Calculated properties

Na₄Li₅(BO₃)₃ (C2/c, no. 15), for T = 300 K by r2SCAN → a-axis phonon thermal conductivity κph 1.7 W/mK, lattice thermal conductivity along the b axis 1.4 W/mK